r²SCAN + spin-orbit coupling gives n-type carriers in Ge1 Hf1 Se1 (space group P4/nmm, tetragonal) (remark: The undoped crystal's own electrons and holes change the coefficient by 10 μV/K or more up to 10²⁰ per cm³ at 300 K, up to 10²¹ at 600 K and up to 10²¹ at 900 K, and the second set's often at heavier doping and lower temperature too. Those values, of which some even have their sign reversed, hang on the overlap, and on giving electrons and holes the same relaxation time. r2SCAN can close a real gap. HSE06 gives these bands no gap) a thermopower at 600 K for a doping level of 1e+18 cm⁻³ of 20 μV K⁻¹ and a thermopower at 600 K for a doping level of 1e+19 cm⁻³ of 18 μV K⁻¹.
r²SCAN+U shifted to the HSE06 gap predicts that Ce1 K1 O2 (space group R3̄m, rhombohedral) has a calculated absorption onset energy minus bandgap of 0.09 eV, a direct absorption onset at α = 10 μm⁻¹ of 6.16 eV, an α at 589 nm (direct transitions only) of 0.00 per μm and a η_max of an ideal 0.5 μm thick solar cell (direct transitions only) of 6.4 %.
the bands' velocities (r²SCAN, with PBEsol's spin-orbit correction) gives Hf1 N2 Sc1 (space group I4₁/amd, tetragonal) (spin-orbit: if heavy) an ω_p (r2SCAN + SOC correction, if any) of 6.75 eV.
r2SCAN predicts that Ag3F8 (space group P21/c) (at 300 K) has a lattice thermal conductivity κ_L of 1.3 W/m-K, a lattice thermal conductivity κ_pure of isotopically pure material of 1.3 W/m-K, a lattice thermal conductivity at a grain size of 100 nm of 1.2 W/m-K, a thermal diffusivity α (lattice only) of 0.51 mm²/s, a ρc_v of 2.61 MJ/(m³ K) and a heat-capacity-weighted phonon–phonon linewidth in per cent of frequency of 4.2.
r²SCAN+rVV10 predicts that KCd2SbBr8 (space group P2/m) has a potassium 3p occupation number per atom of 6.0, a centre of gravity of the occupied K 3p states with respect to the top of the valence band of -11.89 eV, a cadmium 4d occupation number per atom of 10, a centre of gravity of the occupied Cd 4d states with respect to the top of the valence band of -7.60 eV, an antimony 5s occupation number per atom of 2.0 and a centre of gravity of the occupied Sb 5s states with respect to the top of the valence band of -7.65 eV.
HSE06 gives H1 K1 Sn1 (space group Ama2, orthorhombic) (biaxial ε_∥ = -1%, (001) plane) (remark: without LO-TO splitting) a maximum zone-center phonon frequency (no LO-TO splitting) of 1543 cm^-1.
r2SCAN predicts that Cu2 V1 (space group I4/mmm, tetragonal) has an interband part of Im ε(ω) at a photon energy of 0.5 eV of 62, an interband part of Im ε(ω) at a photon energy of 0.75 eV of 37, an interband part of Im ε(ω) at a photon energy of 1 eV of 28, an interband part of Im ε(ω) at a photon energy of 1.25 eV of 25, an interband part of Im ε(ω) at a photon energy of 1.5 eV of 21 and an interband part of Im ε(ω) at a photon energy of 2 eV of 18.
r²SCAN+rVV10 predicts that Ac4 Bi2 N2 S1 (space group C2/m, monoclinic) has a real part of the dielectric function at 633 nm of 11 and an imaginary part of the dielectric function at 633 nm of 3.9.
r2SCAN gives Co2 Pt1 Ti2 (space group Cmcm, orthorhombic) a Ti 3d PDOS at E_F (states/eV/Ti atom) of 0.45, a Co 3d PDOS at E_F (states/eV/Co atom) of 0.32 and a Pt 5d PDOS at E_F (states/eV/Pt atom) of 0.18.
r2SCAN gives Co1 N2 Ti4 Zn1 (space group Amm2, orthorhombic) (biaxial ε_∥ = +2.4%, (010) plane) a lowest zone-center optical phonon frequency (negative if imaginary) of -58.08 cm^-1.
r²SCAN+rVV10 shifted to the HSE06 gap predicts that Ge1 I2 La2 (space group R3̄m, rhombohedral) has a refractive index at 589 nm (E ⊥ c) of 2.55 and a refractive index along the c axis at 589 nm of 3.05.
r²SCAN+rVV10 with HSE06 band edges gives the point defect S_Se in Al2 Bi1 Se4 (space group P4/nnc, tetragonal) (at the chemical potential limit most favorable to the defect) a formation energy with the Fermi level at midgap of 0.07 eV.